Task: estimate the r²SCAN result for Al1 O6 Sb1 Sr2 (I4/mmm).
Answer: volume of the unit cell 470.8 Å³ and number of atoms in the cell 40

Task: estimate the PET-OMAD-S (machine-learned potential) result for the Zr-Mo compound Zr7Mo (P4/mmm).
Answer: unit cell volume (8 atoms) 166.4 Å³

Q: What does r²SCAN give for the Y-Sc-Ag compound Y2ScAg (P4/mmm)?
A: The unit cell volume is 106.4 Å³ and the number of atoms in the cell is 4.

Task: estimate the r²SCAN result for Sc17Ir6ReO36 (P1).
Answer: unit cell volume (Z = 1) 702.6 Å³ and volume per atom 11.71 Å³

Task: estimate the r²SCAN result for the Ti-Pd-Cd compound Ti6Pd2Cd (I4/mmm).
Answer: unit-cell volume (Z = 2) 300.4 Å³ and volume per atom 16.69 Å³

Q: What does r²SCAN give for TlYTe4 (P4/nbm)?
A: The unit cell volume (Z = 2) is 406.0 Å³ and the volume per atom is 33.83 Å³.

Q: What does r2SCAN+U give for cesium manganese fluoride (Cs9Mn5F24) (Pmmm)?
A: The conventional cell volume is 744.8 Å³, the number of formula units Z is 1 and the volume per atom is 19.60 Å³.

Q: What does GGA-PBEsol give for SnZrBr6 (R-3)?
A: The volume of the unit cell (hexagonal axes, 24 atoms) is 751.7 Å³ and the volume per atom is 31.32 Å³.

Task: estimate the r²SCAN result for lithium nickel silicide (LiNi2Si) (Fm-3m).
Answer: volume of the conventional unit cell (16 atoms) 165.1 Å³

Q: What does GGA-PBE give for Pb (Fm-3m)?
A: The unit cell volume (4 atoms) is 127.5 Å³.

Q: What does GGA-PBEsol give for Ag2 As1 Ga1 O4 (P-3m1)?
A: The volume of the conventional unit cell is 103.1 Å³ and the number of formula units Z is 1.

Q: What does GGA-PBEsol give for RbIn2TlSe4 (P-6m2)?
A: The unit cell volume (8 atoms) is 217.1 Å³ and the volume per atom is 27.14 Å³.